Computed values

With r²SCAN, we obtain for Y6PtO12 (R-3) a calculated band gap with spin-orbit coupling of 0.09 eV. With r²SCAN, we obtain for WMoCr14 (P4/mmm) a magnetisation of 0.006 T and a spin polarisation at Fermi level of 5 %.